Within HSE, triclinic ReNbO6 in P-1 is found to have a theoretical band gap of 1.9 eV.

Within r²SCAN, PbTeO4 in C2/c is found to have an energy of formation of -1.2 eV per atom.